{"formula": "ordered Hf₀.₅Ti₀.₅TaRe₂", "sg": "P4/mmm, no. 123", "xc": "r2SCAN", "volumetric mass density [g/cm³]": 17.10, "decomposition energy (negative if stable) [meV/atom]": 38, "E_coh [eV per atom]": 7.61, "N(E_F) [per eV per atom]": 0.49}
{"formula": "In4GaN4Sb", "sg": "R3m", "xc": "r²SCAN+rVV10", "volumetric mass density [g/cm³]": 6.668, "⟨d_NN⟩ [Å]": 2.161, "unit-cell parameter a [Å]": 3.397, "c-axis length [Å]": 52.83, "average of the 4 shortest interatomic distances from the Ga site [Å]": 2.012}
{"formula": "B2 AlY", "xc": "PBEsol", "volumetric mass density [g/cm³]": 4.250, "⟨d_NN⟩ [Å]": 3.087, "unit-cell parameter a [Å]": 3.564, "average of the 8 shortest interatomic distances from the Al site [Å]": 3.087, "lab value": "a = 3.754 Å (CsCl type, 298 K); AlY (Cmcm): density 3.921 g/cm³ (X-ray density)"}
{"formula": "In2 Te5 V2", "sg": "Cmcm, no. 63", "xc": "r²SCAN+rVV10", "volumetric mass density [g/cm³]": 6.57, "decomposition energy (negative if stable) [meV/atom]": 84, "E_coh [eV per atom]": 3.51, "N(E_F) [per eV per atom]": 0.33}
{"formula": "Nb1 Sn3 Te5", "sg": "Cmcm, no. 63", "xc": "r²SCAN+rVV10", "volumetric mass density [g/cm³]": 6.56, "decomposition energy (negative if stable) [meV/atom]": 292, "E_coh [eV per atom]": 3.38, "N(E_F) [per eV per atom]": 0.39}
{"formula": "N3 Sc2 Zr1", "sg": "Immm, no. 71", "xc": "r²SCAN+rVV10", "volumetric mass density [g/cm³]": 5.37, "decomposition energy (negative if stable) [meV/atom]": -1, "E_coh [eV per atom]": 7.02, "N(E_F) [per eV per atom]": 0.19}
{"formula": "ordered MgW₀.₅Mo₀.₅O₃", "sg": "P1, no. 1", "xc": "r²SCAN+U", "volumetric mass density [g/cm³]": 6.39, "decomposition energy (negative if stable) [meV/atom]": 58}
{"formula": "Ni3SiO5", "sg": "P21/m", "xc": "r²SCAN+U", "volumetric mass density [g/cm³]": 5.54, "decomposition energy (negative if stable) [meV/atom]": 2}
{"formula": "non-crystalline Y₂O₃–ZrO₂–Al₂O₃ (36.9 mol% Y₂O₃, 46.2 mol% ZrO₂, 16.9 mol% Al₂O₃)", "xc": "r²SCAN+rVV10", "remark": "a learned potential made the glass", "gravimetric density [g/cm³]": 4.906, "Young's modulus (Y) [GPa]": 124.087, "average cation CN": 5.973, "mean bond length [Å]": 2.163, "energy of formation [eV per atom]": -3.666}
{"formula": "non-crystalline Sn₁₅Si₄₆Te₃₉ (at.%)", "xc": "r²SCAN+rVV10", "remark": "a learned potential made the glass", "gravimetric density [g/cm³]": 4.561, "Young's modulus (Y) [GPa]": 36.190, "average CN": 3.167, "mean bond length [Å]": 2.592, "energy of formation [eV per atom]": 0.029}
{"formula": "Ga3 Ta1", "sg": "I4/mmm, no. 139", "xc": "r2SCAN", "volumetric mass density [g/cm³]": 10.41, "decomposition energy (negative if stable) [meV/atom]": 6, "E_coh [eV per atom]": 4.30, "N(E_F) [per eV per atom]": 0.16}
{"formula": "As1 Bi1 In5 Sb3", "sg": "R3m, no. 160", "xc": "r²SCAN+rVV10", "volumetric mass density [g/cm³]": 5.99, "decomposition energy (negative if stable) [meV/atom]": 30, "E_coh [eV per atom]": 2.89, "N(E_F) [per eV per atom]": 0.05}
{"formula": "non-crystalline In₂O₃–SnO₂ (46 mol% In₂O₃, 54 mol% SnO₂)", "xc": "r²SCAN+rVV10", "remark": "a learned potential made the glass", "gravimetric density [g/cm³]": 6.773, "Young's modulus (Y) [GPa]": 119.102, "average cation CN": 5.711, "mean bond length [Å]": 2.123, "energy of formation [eV per atom]": -1.778}
{"formula": "VSbO4", "sg": "I41md", "xc": "r2SCAN", "volumetric mass density [g/cm³]": 5.96, "E_coh [eV per atom]": 5.17, "lab value": "VSbO4 (P42/mnm): density 5.98 g/cm³"}
{"formula": "non-crystalline In₂O₃–SnO₂–WO₃ (51.5 mol% In₂O₃, 39.4 mol% SnO₂, 9.1 mol% WO₃)", "xc": "r²SCAN+rVV10", "remark": "a learned potential made the glass", "specific mass [g/cm³]": 6.85}
{"formula": "non-crystalline Ge₂₆Si₆Se₃₀.₆S₃₇.₄ (at.%)", "xc": "a learned potential", "specific mass [g/cm³]": 2.957, "total atom concentration [atoms/nm³]": 31.394, "mean coordination number (MCN)": 2.649}